* Zr₂SeS₃ (Pmn2₁): r2SCAN+rVV10 vibrational entropy at 50 K 18.0 J/(mol K), vibrational entropy at 100 K 56.4 J/(mol K), vibrational entropy at 200 K 128.4 J/(mol K), vibrational entropy at 298 K 180.6 J/(mol K), vibrational entropy at 600 K 280.2 J/(mol K), vibrational entropy at 1000 K 355.8 J/(mol K)
* NiPt(CN)₆ (Fm3̄m): r2SCAN vibrational entropy at 50 K 21 J/(mol K), vibrational entropy at 100 K 67 J/(mol K), vibrational entropy at 200 K 169 J/(mol K), vibrational entropy at 298 K 256 J/(mol K), vibrational entropy at 600 K 444 J/(mol K), vibrational entropy at 1000 K 598 J/(mol K)
* HfCo₂Sn (P4₂/mmc): PBEsol+DMFT Sommerfeld coefficient γ 21.780 mJ/(mol K²)
* Mn5Ge3 (P63/mcm): r2SCAN isochoric heat capacity CV at T = 50 K 44.0 J/(mol K), isochoric heat capacity CV at T = 100 K 116.0 J/(mol K), isochoric heat capacity CV at T = 200 K 170.4 J/(mol K), isochoric heat capacity CV at T = 298 K 185.6 J/(mol K), isochoric heat capacity CV at T = 600 K 196.0 J/(mol K), isochoric heat capacity CV at T = 1000 K 198.4 J/(mol K)
* Nb₂FeGa₃ (P6₃/mmc): r2SCAN E_hull 0.0 meV/atom, E_coh per atom 4.68 eV per atom, DOS at the Fermi level 0.25 per eV per atom, bare Sommerfeld coefficient 3.60 mJ/(mol K²), mass density 8.43 g/cm³
* Sr2V2O7 (P-1): r2SCAN vibrational entropy at 50 K 20 J/(mol K), vibrational entropy at 100 K 68 J/(mol K), vibrational entropy at 200 K 163 J/(mol K), vibrational entropy at 298 K 238 J/(mol K), vibrational entropy at 600 K 399 J/(mol K), vibrational entropy at 1000 K 532 J/(mol K)
* Y2AlVO6 (P21/c): r2SCAN+U isochoric heat capacity CV at T = 50 K 17 J/(mol K), isochoric heat capacity CV at T = 100 K 62 J/(mol K), isochoric heat capacity CV at T = 200 K 143 J/(mol K), isochoric heat capacity CV at T = 298 K 187 J/(mol K), isochoric heat capacity CV at T = 600 K 230 J/(mol K), isochoric heat capacity CV at T = 1000 K 242 J/(mol K)
* Nb₂SiC (P6₃/mmc): PBEsol+DMFT Sommerfeld coefficient γ 3.236 mJ/(mol K²)
* Hf2RhPt (Pmc21): r2SCAN E_hull 30 meV/atom, E_coh per atom 7.02 eV per atom, DOS at the Fermi level 0.75 per eV per atom, bare Sommerfeld coefficient 7.08 mJ/(mol K²), mass density 14.95 g/cm³, energy of formation including the spin-orbit interaction -1.055 eV per atom
* MoPd₅Ag₂ (I4/mmm): r2SCAN E_hull 31 meV/atom, E_coh per atom 4.04 eV per atom, DOS at the Fermi level 0.60 per eV per atom, bare Sommerfeld coefficient 11.28 mJ/(mol K²), mass density 11.32 g/cm³
* Ti₂NiRhSb₂ (R3m): r2SCAN E_hull 51 meV/atom, E_coh per atom 4.82 eV per atom, DOS at the Fermi level 0.61 per eV per atom, bare Sommerfeld coefficient 8.58 mJ/(mol K²), mass density 7.63 g/cm³, energy of formation including the spin-orbit interaction -0.720 eV per atom
* FePd₂O₆ (P3̄1m): r2SCAN+rVV10 isochoric heat capacity CV at T = 50 K 18.0 J/(mol K), isochoric heat capacity CV at T = 100 K 52.2 J/(mol K), isochoric heat capacity CV at T = 200 K 121.5 J/(mol K), isochoric heat capacity CV at T = 298 K 163.8 J/(mol K), isochoric heat capacity CV at T = 600 K 206.1 J/(mol K), isochoric heat capacity CV at T = 1000 K 217.8 J/(mol K)